With HISS, we obtain for a Ti-for-In substitution (Ti_In) in B2 PdIn (doped with 6.25% titanium) a density of states within about 0.4 eV of the Fermi level of 0.333 states/eV per atom.
Calculations on the tetragonal KAlF4(001)/InSe(0001) (P63/mmc) heterointerface with r²SCAN+rVV10 with HSE06 band edges yield a valence offset (film less substrate) of -2.02 eV and a conduction offset (film less substrate) of 6.56 eV.
Calculations on Cu2MnAlTe4 (I-42m) (at 300 K) with r²SCAN+rVV10 (remark: metallic, and in good metals electrons carry most of the heat; the lattice part leaves out scattering by electrons, so may be too high) yield a lattice thermal conductivity of 7.6 W/(m K), an isotopically pure lattice thermal conductivity of 7.7 W/(m K), a lattice thermal conductivity in 100 nm grains of 3.4 W/(m K), a lattice thermal diffusivity of 5.3 mm²/s, an isochoric heat capacity of 1.45 MJ/(m³ K) and a heat capacity weighted anharmonic linewidth percent of frequency of 1.4.
With r²SCAN, we obtain for KMgHBr2 (P4/mmm, #123) a mean electron effective mass of 0.34 m_e.
With PBEsol, we obtain for Cs2BiSbTe4 (Pm) (1 + 1 superlattice) a formation energy of -0.56 eV/atom.
Calculations on Cd3BeS4 (P-43m, #215) with r²SCAN yield an elastic constant (C11) of 88.3 GPa, an elastic constant (C12) of 57.7 GPa and an elastic constant (C44) of 32.9 GPa.
Calculations on Ti3FeAl3Ge2 (P-62m, #189) with r²SCAN + SOC yield an orbital moments (spins along c, Ti) of -0.005 μB and an orbital moments (spins along a, Ti) of -0.006 μB.
With r²SCAN+rVV10 with HSE06 band edges, we obtain for Li on Hg's site in HgCdS2 (Pmn21) (in the growth that favours it most) a formation energy with Fermi level at valence band top (charge +1) of 0.52 eV and a formation energy with Fermi level at valence band top (charge -1) of 0.95 eV.
With r²SCAN, we obtain for PtSbAs (P213, #198) an energy above hull of 19 meV/atom, a cohesive energy of 4.24 eV/atom, a density of 10.61 g/cm³ and a formation energy with spin-orbit coupling of -0.533 eV/atom.
Calculations on Cd5SSe3Te (R3m, #160) (ε_[11-20] = +1.2%, uniaxial) with PET-MAD-S 1.6 (machine-learned potential) (remark: without LO-TO splitting) yield a highest zone-center phonon frequency of 271 cm-1.
With r²SCAN+rVV10, we obtain for BaBi2Se4 (Cmcm) an electrons per atom (filled shells, Ba 5p) of 6.0, a band centre from the valence band top (filled shells, Ba 5p) of -12.51 eV, an electrons per atom (filled shells, Bi 6s) of 2.0, a band centre from the valence band top (filled shells, Bi 6s) of -10.14 eV, an electrons per atom (filled shells, Bi 6p) of 2.3 and an electrons per atom (filled shells, Se 4p) of 4.8.
With HSE06, we obtain for V5Ge (Cmmm, #65) (P = 5 GPa) a lowest optical phonon at the zone centre (negative if imaginary) of 143.5 cm⁻¹.
Calculations on rock salt zirconium carbide with r²SCAN + SOC (remark: The undoped crystal's own electrons and holes change the coefficient by 10 μV/K or more up to 10²¹ per cm³ at 300 K, up to 10²¹ at 600 K and up to 10²¹ at 900 K, and the second set's often at heavier doping and lower temperature too. Those values, of which some even have their sign reversed, hang on the overlap, and on giving electrons and holes the same relaxation time. r2SCAN can close a real gap. HSE06 gives these bands no gap) yield a undoped conductivity over relaxation time (300 K) of 210 ×10¹⁸ per Ω m s, a undoped conductivity over relaxation time (600 K) of 210 ×10¹⁸ per Ω m s and a undoped conductivity over relaxation time (900 K) of 220 ×10¹⁸ per Ω m s.
With r²SCAN, we obtain for FeCoPd2 (P4/mmm) a volume of 13.4 Å³/atom.
With r²SCAN, we obtain for SrMgH4 (Cmc21, #36) a hole mass (along a) of 0.86 m_e, a hole mass (along b) of 0.90 m_e and a hole mass (along c) of 0.96 m_e.
With PET-OMat-S (machine-learned potential), we obtain for AlGaTe3 (Cc, #9) (remark: without LO-TO splitting) a highest zone-center phonon frequency of 323 cm-1.
Calculations on YTlSSe (P-6m2, #187) (ε_[0001] = -1.2%, uniaxial) with HSE06 yield a lowest optical phonon at the zone centre (negative if imaginary) of 33.13 cm⁻¹.
With HSE06, we obtain for Bi2Sn3Se6 (Pnma, #62) a theoretical least direct gap of 0.55 eV.
Calculations on a vanadium-for-Ag substitution in Rb2Ag4S3 (C2/m, #12) (most favourable growth environment for this defect, position 4i, (x, y, z) = (0.48, 0, 0.87)) with r²SCAN with HSE06 band edges (remark: further charges may be stable) yield a formation energy with Fermi level at valence band top (charge +4) of 1.63 eV, a formation energy with Fermi level at valence band top (charge +3) of 1.11 eV and a formation energy with Fermi level at valence band top (charge +2) of 1.12 eV.
Experimentally, MgFe2O4 (Fd-3m) has a saturation moment per atom of 0.157 μB (spinel). With r²SCAN, we obtain for magnesium ferrite (Fd-3m, #227) a net magnetic moment of 0.00 μB/atom.
Calculations on Cd2HgZn3S6 (P3m1, #156) with HSE06 yield a formation energy of -0.76 eV/atom.
Calculations on amorphous Sb33S36Te31 with r²SCAN+rVV10 (remark: a learned potential made the glass) yield a harmonic heat capacity (100 K) of 0.197 J/(g K), a harmonic heat capacity (150 K) of 0.229 J/(g K), a harmonic heat capacity (200 K) of 0.246 J/(g K), a harmonic heat capacity (250 K) of 0.255 J/(g K), a harmonic heat capacity (300 K) of 0.260 J/(g K) and a harmonic heat capacity (400 K) of 0.266 J/(g K).
Calculations on a vacancy on the O site (V_O) in a-SiO (atomic ratio Si:O = 33.3:66.7) (site-to-site average) with HSE06 (remark: this method missed its lab check; a learned potential made the glass; HSE06 spreads holes too much in silica; only 5 of 12 sites gave a value) yield a vertical level above valence band (charge -1 to -2) of 8.86 eV and a vertical level below conduction band (charge -1 to -2) of -1.37 eV.
With r²SCAN+rVV10, we obtain for Ag2MgSiSe4 (I-42m) a bulk over shear modulus of 4.13, a longitudinal sound speed of 3.92 km/s, a transverse sound speed of 1.67 km/s, a mean sound speed of 1.89 km/s, a Debye temperature of 193 K and a minimum lattice thermal conductivity of 0.48 W/(m K).